According to PBE0, MgB2O4 (space group Pbcn) has a unit cell volume (28 atoms) of 276.4 Å³.
According to PBEsol, cubic MgScAg4 (space group F-43m) has a unit cell volume of 449.2 Å³ and a number of atoms in the cell of 24.
According to PBEsol, orthorhombic RbSc2Br7 (space group Cmmm) has a unit cell volume (20 atoms) of 614.6 Å³ and a volume per atom of 30.73 Å³.
At the r2SCAN level, rhombohedral Zr5C4O (space group R-3m) shows a unit cell volume (hexagonal axes, Z = 3) of 388.5 Å³ and a volume per atom of 12.95 Å³.
According to r2SCAN, hexagonal Ba2SrCl6 (space group P-62m) has a unit cell volume (9 atoms) of 250.8 Å³.
According to PET-OMAD-S (machine-learned potential), TiTaN2 (space group R-3m) has a unit cell volume (hexagonal axes, Z = 3) of 119.0 Å³.
At the PET-OMat-S (machine-learned potential) level, monoclinic In2AlGa3P4Sb2 (space group Cm) shows a unit cell volume (24 atoms) of 617.0 Å³ and a volume per atom of 25.71 Å³.
At the r2SCAN level, tetragonal Mg2ZrIn3 (space group P4/mmm) shows a unit cell volume of 133.6 Å³, a number of formula units Z of 1 and a volume per atom of 22.27 Å³.
According to r2SCAN, rhombohedral SrAg2Ga (space group R-3m) has a unit cell volume (hexagonal axes) of 293.0 Å³ and a number of atoms in the cell of 12.
According to r2SCAN, chalcopyrite copper gallium telluride has a unit cell volume of 437.3 Å³ and a number of formula units Z of 4.
At the BEEF-vdW level, tetragonal InGa6As7 (space group I-4m2) shows a unit cell volume (28 atoms) of 699.1 Å³.
According to r2SCAN+rVV10, C18H8BrCl2F3N4 (space group P-1) has a unit cell volume (Z = 2) of 864.0 Å³.
At the r2SCAN+rVV10 level, monoclinic Y3BiS6 (space group P21/m) shows a unit cell volume of 473.8 Å³ and a number of formula units Z of 2.
At the r2SCAN level, monoclinic GeSi2O6 (space group C2) shows a unit cell volume of 232.4 Å³ and a number of atoms in the cell of 18.
At the r2SCAN+rVV10 level, monoclinic Cs2RbIn2AlSe6 (space group C2) shows a unit cell volume (Z = 8) of 3156 Å³.
According to r2SCAN, ZrMnCoSn (space group F-43m) (remark: doubtful: the cells may be in different spin or electronic states, so their differences needn't come from the stated change) has a unit cell volume (16 atoms) of 242.1 Å³.
According to PBE, orthorhombic EuMgAg (space group Pnma) has a unit cell volume (Z = 4) of 317.0 Å³.
According to r2SCAN, monoclinic Sc3AuGe3 (space group C2/m) has a unit cell volume of 528.9 Å³ and a number of formula units Z of 4.
At the r2SCAN level, monoclinic Ta3NbAs2P2 (space group Cm) shows a unit cell volume of 265.8 Å³, a number of formula units Z of 2 and a volume per atom of 16.61 Å³.
At the r2SCAN level, RbK2MoSe4 (space group I-42m) shows a unit cell volume of 528.7 Å³ and a number of atoms in the cell of 16.
At the HSE06 level, rhombohedral Tl3SeO3F3 (space group R3m) shows a unit cell volume (hexagonal axes) of 549.3 Å³ and a number of atoms in the cell of 30.
At the r2SCAN level, monoclinic ZnAlBiTe (space group Cm) shows a unit cell volume of 243.6 Å³ and a number of atoms in the cell of 8.
According to r2SCAN+rVV10, tetragonal bismuth oxytelluride (space group I4/mmm) has a unit cell volume of 200.3 Å³, a number of atoms in the cell of 10 and a volume per atom of 20.03 Å³.
According to PET-OMAD-S (machine-learned potential), ZrSi2 (space group Fddd) has a unit cell volume of 389.7 Å³ and a number of atoms in the cell of 24.
At the PBEsol level, orthorhombic Sc6S2OSe6 (space group Imm2) shows a unit cell volume of 879.9 Å³, a number of formula units Z of 2 and a volume per atom of 29.33 Å³.
At the r2SCAN level, trigonal InB2N2P (space group P3m1) shows a unit cell volume (Z = 1) of 66.72 Å³.
At the r2SCAN level, SmRh (space group Pm-3m) shows a unit cell volume of 42.14 Å³ and a number of formula units Z of 1.
At the revPBE level, RuCo2NiSi8 (space group C2/m) shows a unit cell volume (24 atoms) of 330.9 Å³ and a volume per atom of 13.79 Å³.
At the PBEsol level, monoclinic BaSnS2 (space group P21/c) shows a unit cell volume of 448.9 Å³ and a number of formula units Z of 4.
At the PET-OMat-S (machine-learned potential) level, PtCo4Pd (space group P2/m) shows a unit cell volume of 76.04 Å³ and a number of formula units Z of 1.
According to r2SCAN, CdBiAs (space group P3m1) has a unit cell volume (3 atoms) of 79.63 Å³.
According to MS2, orthorhombic CoAl4 (space group Cmmm) has a unit cell volume of 150.0 Å³, a number of atoms in the cell of 10 and a volume per atom of 15.00 Å³.